Computed values

| Crystal | Space group | System | Theory | Cubic forces at classical thermal displacements percent of harmonic | Four phonon percent of heat carrying phonons scattering | Tunnelling percent of conductivity |
|---|---|---|---|---|---|---|
| MnAl2TeO8 | Cmmm | at 600 K | r²SCAN+U | 16 | 6 | 4 |